Calculated properties

crystal & symmetry & case & theory & remark & result \\
\hline
C12H20 & No. 2 & - & r2SCAN+rVV10 & without LO-TO splitting & top optical phonon 3114 cm⁻¹ \\
La2WN4 & No. 70 & - & PET-MAD-S 1.6+D3(BJ) (machine-learned potential) & without LO-TO splitting & top optical phonon 879 cm⁻¹ \\
HfGeTe4 & No. 36 & - & r2SCAN+rVV10 & - & shear modulus 21 GPa; Young's modulus 50 GPa \\
La7Pt5 & No. 12 & - & DFT (r2SCAN) & - & wavelength (dip in reflectance) 420 nm; reflectance (dip in reflectance) 24 % \\
Ti2Zn2In & No. 65 & - & DFT (r2SCAN) & - & interband ε2 (0.5 eV) 63; interband ε2 (0.75 eV) 52; interband ε2 (1 eV) 39; interband ε2 (1.25 eV) 28; interband ε2 (1.5 eV) 25; interband ε2 (2 eV) 18 \\
MgIn2Se4 & No. 82 & - & mBEEF & - & calculated smallest direct gap 2.130 eV \\
RhNiSi4 & No. 166 & - & DFT-PBEsol & - & lowest optical phonon at the zone centre (negative if imaginary) 83.39 cm⁻¹; resistivity from phonons at 300 K (in the basal plane) 13.02 μΩ cm; resistivity from phonons at 300 K (along c) 15.55 μΩ cm; electron-phonon coupling constant λ 0.313; electrons' mean free path at 300 K 13.38 nm \\
LiSbS2 & R-3 & - & DFT (r2SCAN) & - & highest polar longitudinal frequency 369 cm-1 \\
Nb5N6(0001) grown on Nb2Se(100) & - & - & r2SCAN+rVV10 & - & work of separation 1.76 J/m²; shortest distance across 2.56 Å; contact potential -0.529 eV \\
WSeS & P-6m2 & F on Se's site, in the growth that favours it most & r2SCAN+rVV10 with HSE06 band edges & further charges may be stable & formation energy with Fermi level at valence band top (charge +1) 0.78 eV; formation energy with Fermi level at valence band top (charge -1) 3.59 eV \\
BaSmCuS3 & Cmcm & - & hybrid DFT (HSE06) & 4f levels left out & calculated least direct gap 2.29 eV \\
InGa2AlP4 & Pmm2 & - & evGW0@PBEsol & - & calculated band gap 2.13 eV \\
La3Zn2Ga9 & No. 71 & - & DFT (r2SCAN) & - & plasma frequency 3.93 eV; rms Fermi velocity 6.41 ×10⁵ m/s; resistivity times mean free path 22.6 ×10⁻¹⁶ Ω m²; lowest plasma frequency 3.81 eV; highest plasma frequency 4.09 eV; resistivity times mean free path along best axis 19.9 ×10⁻¹⁶ Ω m² \\
NiSiAsP2 & Cm & - & DFT (r2SCAN) & - & permittivity at 633 nm (ε1) 13; permittivity at 633 nm (ε2) 13 \\
Y5Al & P4/mmm & (100) surface, ending in half a plane of Y2Al over 3 Y & DFT (r2SCAN) & - & outer atoms move out from slab middle (Y) -0.06 Å; outer atoms move out from slab middle (Al) -0.31 Å \\
K2Tl3AgBr6 & No. 12 & - & DFT (r2SCAN) & - & r2SCAN gap without the coupling 2.90 eV \\